{"compound": "PdCo₃", "space_group": "P6̄m2, No. 187", "method": "EAM (force field)", "cell volume [Å³]": 48.85, "number of atoms in the cell": 4}
{"compound": "K₂BaO₄", "space_group": "C2/m, No. 12", "method": "HSE06 hybrid DFT", "cell volume (Z = 2) [Å³]": 253.0, "volume per atom [Å³]": 18.07}
{"compound": "PdRhO₂ delafossite", "method": "HSE12s", "cell volume (hexagonal axes) [Å³]": 141.1, "number of atoms in the cell": 12, "volume per atom [Å³]": 11.76}
{"compound": "Cu₃La₂Ca", "space_group": "P4/mmm, No. 123", "method": "PET-OMat-S (machine-learned potential)", "cell volume (Z = 1) [Å³]": 142.7}
{"compound": "SnSiGe2", "space_group": "P3m1", "method": "MACE-MPA-0 (machine-learned potential)", "cell volume [Å³]": 202.0, "number of atoms in the cell": 8}
{"compound": "TiCuAl2", "space_group": "R3m", "method": "PET-OMat-S (machine-learned potential)", "cell volume (hexagonal axes, Z = 3) [Å³]": 181.0}
{"compound": "Ga₃Ni₂Co₂", "space_group": "R3, No. 146", "method": "r2SCAN meta-GGA", "cell volume (hexagonal axes) [Å³]": 495.2, "number of formula units Z": 6}
{"compound": "ZrInLiSe₃", "space_group": "P2₁/m, No. 11", "method": "r2SCAN0", "cell volume [Å³]": 305.0, "number of atoms in the cell": 12, "volume per atom [Å³]": 25.42}
{"compound": "ScIn5N6", "space_group": "P3m1", "method": "DFT (PBEsol)", "cell volume (Z = 1) [Å³]": 182.8, "volume per atom [Å³]": 15.23}
{"compound": "Cu2PtSi", "space_group": "Pnma", "method": "r2SCAN meta-GGA", "cell volume [Å³]": 212.0, "number of atoms in the cell": 16, "volume per atom [Å³]": 13.25}
{"compound": "Ga₅Ti₁₂C₆Te", "space_group": "P6̄m2, No. 187", "method": "DFT (PBEsol)", "cell volume [Å³]": 325.9, "number of formula units Z": 1, "volume per atom [Å³]": 13.58}
{"compound": "Te₂Se", "space_group": "P2₁/c, No. 14", "method": "r2SCAN meta-GGA", "cell volume [Å³]": 417.7, "number of atoms in the cell": 12, "volume per atom [Å³]": 34.81}